Calculated properties

Formula  Symmetry  Case  Theory  Remark  Formation energy [eV/atom]  experiment
CuGe3Se4  Pmn2_1, orthorhombic  -  DFT-r2SCAN  -  -0.14  CuGe3Se4 (phase not stated): formation enthalpy = -246 kJ/mol (298 K, EMF)
HfAgKTe2S  Pnma, orthorhombic  -  DFT-r2SCAN  -  -1.12  -
trirutile cobalt(II) antimonate  -  -  rev-vdW-DF2  -  -1.34  -
Tl4PbCdV6O24  C2/m  -  r²SCAN+U  -  -1.78  -
IrLa2  Pnma, orthorhombic  -  DFT-r2SCAN  -  -0.68  -
NpNaRbO4  I4mm, tetragonal  -  DFT-r2SCAN  -  -2.63  -
VPtSe3Te  Pm  -  vdW-DF2  doubtful: it includes the strain energy of another functional's geometry  -0.29  -
FeSi4As4  P1  -  DFT-r2SCAN  -  -0.09  -
LuNiAl  P-62m  -  DFT-r2SCAN  -  -0.63  -
AgScGeO4  I-4  -  MACE-MPA-0 (machine-learned potential)  -  -2.07  -
AgScCs2F6  Fm-3m, cubic  -  DFT-PBEsol  -  -2.94  -
Al5NbTi2  I4/mmm, tetragonal  -  DFT-PBEsol  -  -0.40  -
Ag2BrClF  C2/m  -  r²SCAN+rVV10  -  -0.75  -
K2WO4 (potassium wolframate)  C2/m, monoclinic  -  DFT-PBE  -  -2.22  formation enthalpy = -1581.6 kJ/mol (monoclinic, 298 K)
Ni3Pt  I4/mmm, tetragonal  spins ferromagnetic  DFT-PBEsol  -  -0.07  -
Ca2NH (dicalcium nitride hydride)  Fd-3m, cubic  -  r²SCAN+D3(BJ)  -  -1.00  -
Sc2S  P4/nmm, tetragonal  -  TM  -  -1.32  -
Nb8Ba8K8PoS31  Pm, monoclinic  -  HSEsol  -  -1.56  -
Zr3Sc5La2C2N8  Cm, monoclinic  -  DFT-r2SCAN  -  -1.69  -
Nb2TiZrN4  Pmm2, orthorhombic  -  DFT-PBEsol  -  -1.56  -
Ga2PdRh4Fe  P4/mmm, tetragonal  -  DFT-r2SCAN  -  -0.43  -
Ca3Ni6PtB2  R-3m  -  DFT-r2SCAN  -  -0.48  -
Co6ZrGe6  P6/mmm, hexagonal  -  DFT-r2SCAN  -  -0.18  -
InZnGd  P6_3/mmc, hexagonal  -  DFT-r2SCAN  -  -0.53  -
NiMnTe2O8  P-3m1, trigonal  -  MS2  doubtful: it includes the strain energy of another functional's geometry  -1.12  -
AgPtCu  P4/nmm  -  MACE-MPA-0 (machine-learned potential)  -  -0.06  -
CuAuGa2Se4  I-4  -  DFT-r2SCAN  -  -0.47  -
PtRbO6I  P-31m, trigonal  -  DFT (LDA)  doubtful: it includes the strain energy of another functional's geometry  -0.78  -
AlIn5As4Sb2  P3m1, trigonal  -  DFT-HSE06  -  -0.31  -
Mg2GeSn  I4/mmm, tetragonal  -  DFT-PBEsol  -  -0.13  -
Cs3As (caesium arsenide)  P6_3cm, hexagonal  -  r²SCAN0  -  -0.41  -
CaHg2In  Fm-3m  -  r²SCAN+rVV10  -  -0.46  -